Formula & Space group & Functional & Result \\
\hline
intermetallic TaMo$_{3}$Ni$_{2}$Co$_{2}$ & Fmm2, no. 42 & PET-OMat-S (machine-learned potential) & unit cell volume (32 atoms) 425.7 Å³; volume per atom 13.30 Å³ \\
CoAs$_{2}$O$_{6}$ & P$\bar{3}$1m, no. 162 & optPBE-vdW & volume of the conventional unit cell 92.92 Å³; number of atoms in the cell 9 \\
AuGaCl$_{4}$ (gold gallium chloride) & C2/m, no. 12 & PBE+D3(BJ) & conventional cell volume (Z = 2) 282.9 Å³; volume per atom 23.57 Å³ \\
In4SbS8 & Cm & r2SCAN+rVV10 & unit cell volume 652.9 Å³; number of formula units Z 2 \\
CsMnPdF$_{6}$ (cesium manganese palladium fluoride) & P4$_{1}$, no. 76 & r2SCAN+rVV10 & conventional cell volume (36 atoms) 584.6 Å³ \\
BaSrAlSbO$_{6}$ & F$\bar{4}$3m, no. 216 & r2SCAN & unit cell volume 488.4 Å³; number of atoms in the cell 40 \\
Ag3SbO4 & P-43n & HSE06 & unit-cell volume (16 atoms) 253.6 Å³ \\
La3Cu & P4/mmm & PET-OMat-S (machine-learned potential) & unit cell volume (Z = 1) 121.1 Å³; volume per atom 30.28 Å³ \\
intermetallic Mg$_{5}$Zr$_{7}$ & Cm, no. 8 & r2SCAN & volume of the conventional unit cell 549.1 Å³; number of formula units Z 2 \\
intermetallic Ti$_{2}$VIn & Cmcm, no. 63 & r2SCAN & volume of the unit cell 281.8 Å³; number of formula units Z 4 \\
HfNbSi2C4 & P3m1 & MACE-MPA-0 (machine-learned potential) & unit cell volume (8 atoms) 103.6 Å³ \\
Ir$_{4}$Sb$_{4}$Te$_{3}$S & R3, no. 146 & PBEsol & cell volume (hexagonal axes) 758.4 Å³; number of formula units Z 3; volume per atom 21.07 Å³ \\
Mg$_{2}$SnO$_{3}$ (magnesium tin oxide) & Immm, no. 71 & SevenNet-l3i5 (machine-learned potential) & volume of the conventional unit cell 143.7 Å³; number of formula units Z 2 \\
Ti5ZnGa2 & I4/mmm & r2SCAN & cell volume (16 atoms) 253.5 Å³ \\
Au5Sn & R32 & r2SCAN & cell volume (hexagonal axes, Z = 3) 331.0 Å³ \\
Ba$_{8}$IrV$_{15}$O$_{40}$(SeO$_{3}$)$_{8}$ & Pm, no. 6 & r2SCAN & volume of the unit cell 1345 Å³; number of formula units Z 1 \\
Sr$_{9}$Pb$_{3}$N$_{2}$ (strontium lead nitride) & P$\bar{3}$m1, no. 164 & r2SCAN & unit cell volume 445.3 Å³; number of atoms in the cell 14; volume per atom 31.81 Å³ \\
W$_{3}$Si$_{5}$Ge & C2, no. 5 & r2SCAN & conventional cell volume 245.4 Å³; number of atoms in the cell 18 \\
Ta$_{4}$MoTe$_{10}$ (tantalum molybdenum telluride) & R3m, no. 160 & r2SCAN+rVV10 & cell volume (hexagonal axes) 1212 Å³; number of formula units Z 3; volume per atom 26.93 Å³ \\
TaV$_{2}$Si$_{6}$ (tantalum vanadium silicide) & C222, no. 21 & SG4 & unit cell volume 236.3 Å³; number of atoms in the cell 18; volume per atom 13.13 Å³ \\
FeP$_{2}$F$_{12}$ & I$\bar{4}$2d, no. 122 & PBE+U & conventional cell volume 810.0 Å³; number of formula units Z 4; volume per atom 13.50 Å³ \\
RbGaP (rubidium gallium phosphide) & C2/m, no. 12 & PET-MAD-S 1.6 (machine-learned potential) & volume of the conventional unit cell (Z = 4) 305.9 Å³; volume per atom 25.49 Å³ \\
NaCuHfSe$_{2}$S & Cmcm, no. 63 & r2SCAN & unit cell volume 500.4 Å³; number of formula units Z 4 \\
iron (Fe) & I4/mmm, no. 139 & PBE & volume of the conventional unit cell (2 atoms) 21.50 Å³ \\